Simulation summary

SrPt2CuGa (I-4m2) was studied in r2SCAN meta-GGA, where its elastic constant (C11) equals 138 GPa, its elastic constant (C12) equals 72.2 GPa, its elastic constant (C13) equals 102 GPa, its elastic constant (C33) equals 159 GPa, its elastic constant (C44) equals 31.1 GPa and its elastic constant (C66) equals 21.6 GPa.
the 2H-YCuO2 (21-30) surface was studied in r2SCAN meta-GGA, where its surface energy equals 1.05 J/m2.
Within r2SCAN meta-GGA, Ru2Sb3Te (Pm, no. 6) is found to have an electrons per atom (filled shells, Ru 4d) of 7.5, a band centre from the Fermi level (filled shells, Ru 4d) of -2.51 eV, an electrons per atom (filled shells, Sb 5s) of 1.6, a band centre from the Fermi level (filled shells, Sb 5s) of -9.62 eV, an electrons per atom (filled shells, Sb 5p) of 3.2 and a band centre from the Fermi level (filled shells, Sb 5p) of -3.40 eV.
Within r2SCAN with HSE06 band edges, crystalline YZrN2 on amorphous HfO2 (remark: a learned potential made the glass; doubtful) is found to have a hole barrier of 4.627 eV.
A pair made of a fluorine-on-oxygen substitution and a silicon monovacancy in hafnon (HfSiO4) was studied in r2SCAN meta-GGA (remark: F_O–v_Si(+1) can rearrange into a lower defect; the host may rearrange around F_O–v_Si(+1); the host may rearrange around F_O–v_Si(0); F_O–v_Si can rearrange into a lower defect), where its transition level above valence band (+1/0) equals 1.09 eV.
HfFe4P2 (P42/mnm) was studied in r2SCAN meta-GGA, where its states at Fermi level with spin-orbit coupling equals 0.57 per eV per atom and its cohesive energy with spin-orbit coupling equals 5.03 eV/atom.
MgTi2(PO4)3 (R-3c, no. 167) was studied in HSE06 hybrid DFT, where its calculated band gap equals 0.46 eV.
stibnite Sb2S3 (Pnma, no. 62) was studied in a model fitted to full electron-phonon transport (PBEsol, on bands fitted to HSE06's, with spin-orbit coupling), where its best power factor with holes, as a mean over directions, by a model fitted to full matrix elements equals 2.8 μW/(cm K²).